Crystal & Symmetry & Method & Result \\
\hline
Bi2O2Te & I4/mmm & r²SCAN shifted to the HSE06 gap & long-wavelength index of refraction 3.54; electronic contribution to the dielectric constant 12.5; index of refraction n for 589 nm light 4.42; optical birefringence (λ → ∞) 0.435; birefringence value (Δn) at λ = 589 nm 0.824; absorption threshold for vertical transitions at α = 1 μm⁻¹ 1.68 eV \\
NaRh(CO3)2 & R-3 & r²SCAN shifted to the HSE06 gap & long-wavelength index of refraction 1.95; electronic contribution to the dielectric constant 3.79; index of refraction n for 589 nm light 2.01; optical birefringence (λ → ∞) 0.361; birefringence value (Δn) at λ = 589 nm 0.412; Abbe number 19 \\
monoclinic ordered Rb0.2Na0.8Br & C2/m & r²SCAN+rVV10 shifted to the HSE06 gap & long-wavelength index of refraction 1.67; electronic contribution to the dielectric constant 2.80; index of refraction n for 589 nm light 1.70; optical birefringence (λ → ∞) 0.004; birefringence value (Δn) at λ = 589 nm 0.005; Abbe number 36 \\
RbTmS2 & R-3m & r²SCAN+rVV10 shifted to the HSE06 gap & long-wavelength index of refraction 2.14; electronic contribution to the dielectric constant 4.58; index of refraction n for 589 nm light 2.23; optical birefringence (λ → ∞) 0.075; birefringence value (Δn) at λ = 589 nm 0.094; Abbe number 17 \\